First-principles data

r²SCAN predicts that tetragonal intermetallic Nb₂WFe in P4/mmm has a per-atom electron population of the occupied Nb(4d) states of 4.3, a Nb 4d-band center vs. EF (occupied states) of -2.38 eV, a per-atom electron population of the occupied W(5d) states of 5.0, a W 5d-band center vs. EF (occupied states) of -2.26 eV, a per-atom electron population of the occupied Fe(3d) states of 6.7 and a Fe 3d-band center vs. EF (occupied states) of -2.26 eV. r²SCAN predicts that tetragonal YbAu₂Si₂ (ytterbium gold silicide) in I4/mmm has a per-atom electron population of the occupied Yb(5d) states of 2.0, an Yb 5d-band center vs. EF (occupied states) of -4.24 eV, a per-atom electron population of the occupied Yb(4f) states of 13.7, an Yb 4f-band center vs. EF (occupied states) of -0.36 eV, a per-atom electron population of the occupied Au(5d) states of 9.6 and an Au 5d-band center vs. EF (occupied states) of -5.68 eV.